Simulation summary

copper zinc silicon selenide (Cu2ZnSiSe4) [I-42m], at 300 K; DFT (r2SCAN); ω at 50% κph accumulation (100 nm grains): 48 cm⁻¹; ω at 90% κph accumulation (100 nm grains): 97 cm⁻¹
BiInS [C2/m], at 600 K; r²SCAN+rVV10; ω at 50% κph accumulation (100 nm grains): 32 cm⁻¹; ω at 90% κph accumulation (100 nm grains): 89 cm⁻¹
ZrRuIrGa [F-43m], at 600 K; DFT (r2SCAN); ω at 50% κph accumulation (100 nm grains): 92 cm⁻¹; ω at 90% κph accumulation (100 nm grains): 174 cm⁻¹
Ca3MgMnO6 [R-3c], at 300 K; r²SCAN+U; ω at 50% κph accumulation (100 nm grains): 119 cm⁻¹; ω at 90% κph accumulation (100 nm grains): 309 cm⁻¹